Computed values

With PBEsol, we obtain for Cr3Nb2WN6 [Cmmm] a unit cell volume of 229.3 Å³ and a number of formula units Z of 2. With HISS, we obtain for CGe$_2$Pb$_3$Si$_2$ [Cm] a unit cell volume (Z = 2) of 381.1 Å³. Calculations on MgMo$_4$O$_8$ [C2] with r²SCAN+U yield a unit cell volume of 339.6 Å³, a number of atoms in the cell of 26 and a volume per atom of 13.06 Å³. Calculations on NiAs-type AlAs with SCAN yield a unit cell volume (4 atoms) of 72.15 Å³. With r²SCAN+rVV10, we obtain for IrRuSe$_4$ [Pnma] a unit cell volume (Z = 4) of 457.9 Å³ and a volume per atom of 19.08 Å³. Calculations on As$_2$Pd$_2$Sr$_3$ [C2/m] with r²SCAN yield a unit cell volume of 428.0 Å³ and a number of atoms in the cell of 14. Calculations on Al$_2$Cu$_3$Zn [Imma] with PET-OMAD-S (machine-learned potential) yield a unit cell volume of 303.7 Å³ and a number of formula units Z of 4. With r²SCAN, we obtain for Be$_2$CLi$_4$O$_2$ [R$\bar{3}$m] a unit cell volume (hexagonal axes, 27 atoms) of 195.5 Å³. With PBE+U, we obtain for FO$_3$Sr$_2$V [P4/nmm] a unit cell volume (14 atoms) of 205.1 Å³. Calculations on MgCdS2 [R3m] with MACE-MPA-0 (machine-learned potential) yield a unit cell volume (hexagonal axes) of 296.4 Å³, a number of formula units Z of 3 and a volume per atom of 24.70 Å³. Calculations on Fe$_2$NNiO [I4mm] with PBE yield a unit cell volume of 102.3 Å³ and a number of atoms in the cell of 10. With MEAM (force field), we obtain for Fe$_2$Mn$_2$Ni [Cm] a unit cell volume (Z = 2) of 118.8 Å³.